Calculations on valence-band holes in orthorhombic CaZn₃O₄ (#38) with HSE06+SOC yield a maximum S²σ/τ at 300 K of 17 ×10¹⁰ W/(m K² s), a maximum S²σ/τ at 600 K of 42 ×10¹⁰ W/(m K² s) and a maximum S²σ/τ at 900 K of 56 ×10¹⁰ W/(m K² s).
Calculations on trigonal CsInRuH₆ (#149) with LDA yield an ε_s of 13.3.
Calculations on tetragonal Mn₂TaAl (#123) with r²SCAN yield a volume of 14.8 Å³ per atom.
Calculations on F at the S position in monoclinic Bi₃In₅S₁₂ (#12) (Wyckoff 4i, at 0.19 0 0.35 in direct coordinates) with r2SCAN with HSE06 band edges yield a (+1/0) charge transition level above the VBM of 2.09 eV and a (+1/0) charge transition level below the CBM of 0.01 eV.
Calculations on triclinic ordered Rb₀.₅Li₀.₅NH₂SO₃ (#2) with r²SCAN yield a stiffness coefficient c44 of 12.4 GPa, a stiffness coefficient c55 of 11.0 GPa, a stiffness coefficient c66 of 9.1 GPa, a stiffness coefficient c14 of -1.9 GPa, a stiffness coefficient c15 of -3.4 GPa and a stiffness coefficient c16 of -1.2 GPa.
With r²SCAN, we obtain for hexagonal Sc₆CrBi₂ (#189) a compression modulus of 64 GPa.
Calculations on orthorhombic KCaP₃O₉ (#62) with r²SCAN yield an electric field gradient V_zz at K of -0.89 ×10²¹ V/m², a K-site field-gradient asymmetry parameter of 0.88, a K quadrupolar coupling magnitude of 1.29 MHz, a highest K NQR frequency of 0.724 MHz, an electric field gradient V_zz at Ca of 1.09 ×10²¹ V/m² and a Ca-site field-gradient asymmetry parameter of 0.75.
Calculations on InTiS2 (P3m1) with r2SCAN+rVV10 yield a vertical distance between the top and bottom atoms of a layer of 5.54 angstrom, a monolayer strain on release from the crystal of 0.4 %, a basal spacing of the crystal of 8.44 angstrom and a d_min (interlayer, atom to atom) of 3.38 angstrom.
With r2SCAN+U, we obtain for triclinic Ni₂Mn₃Ti(PO₄)₆ (#1) a stiffness coefficient c44 of 58.8 GPa, a stiffness coefficient c55 of 61.5 GPa, a stiffness coefficient c66 of 34.7 GPa, a stiffness coefficient c14 of -0.2 GPa, a stiffness coefficient c15 of 5.4 GPa and a stiffness coefficient c16 of 1.8 GPa.
With r2SCAN+rVV10, we obtain for C2/m CuAl(001) on P63/mmc SrAgP(10-10) (remark: this method failed a lab check: work of separation) a work of separation of 1.67 J m-2.
Calculations on hexagonal Y₃NiPdCuAl₃ (#174) with r²SCAN yield a stiffness coefficient c11 of 138 GPa, a stiffness coefficient c12 of 63.4 GPa, a stiffness coefficient c13 of 78.0 GPa, a stiffness coefficient c33 of 140 GPa and a stiffness coefficient c44 of 53.2 GPa.
With r²SCAN, we obtain for trigonal Be₃Nb₂N₄ (#164) a volume of 8.6 Å³ per atom.
With r²SCAN, we obtain for hexagonal La₂MgAl₃ (#194) a Mg quadrupolar coupling magnitude of 1.20 MHz, a highest Mg NQR frequency of 0.359 MHz, an electric field gradient V_zz at Al of 1.77 ×10²¹ V/m², an Al-site field-gradient asymmetry parameter of 0.46, an Al quadrupolar coupling magnitude of 6.27 MHz and a highest Al NQR frequency of 1.81 MHz.
With r²SCAN, we obtain for Ca2Pt7 (R-3m) a ⟨ε_2^inter⟩ (800–2500 nm) of 53.
With r2SCAN+rVV10, we obtain for monoclinic Ba₆Au₂TlI₃ (#12) an electron occupation of the 5p subshell per barium atom of 6.0, an E_F-referenced center of mass of the occupied Ba 5p partial DOS of -14.59 eV, an electron occupation of the 5d subshell per gold atom of 9.8, an E_F-referenced center of mass of the occupied Au 5d partial DOS of -4.84 eV, an electron occupation of the 6s subshell per thallium atom of 1.8 and an E_F-referenced center of mass of the occupied Tl 6s partial DOS of -6.34 eV.
Calculations on tetragonal LaCuGa₆ (#123) with r²SCAN yield a Cu quadrupolar coupling magnitude of 3.97 MHz and a highest Cu NQR frequency of 1.98 MHz.